[HSE06+D3] Ca₂BrF₂ (P4/nmm): conventional cell volume = 199.1 Å³, number of atoms in the cell = 10, volume per atom = 19.91 Å³
[PBEsol] Al₄P₃N (P-43m): unit cell volume (Z = 1) = 138.9 Å³